| Compound | Space group | Functional | Absorption cross section per unit volume of a small sphere in water from 400 to 700 nm [μm²/μm³] | Absorption cross section per unit volume of a small sphere in water from 700 to 1350 nm [μm²/μm³] |
|---|---|---|---|---|
| hexagonal LaPd6Sb4 | P-6m2, no. 187 | r2SCAN meta-GGA | 20 | 6.8 |